Calculated properties

Q: What does r²SCAN+rVV10 give for YSc2Te4 (C2/m)?
A: The mean imaginary relative permittivity ε″ due to interband transitions in the 800–2500 nm range is 6.1, the volume-normalized absorption cross-section of a small spherical particle in water, averaged over λ = 700–1350 nm is 5.7 μm² per μm³ and the volume-normalized absorption cross-section of a small spherical particle in water, averaged over λ = 400–700 nm is 8.9 μm² per μm³.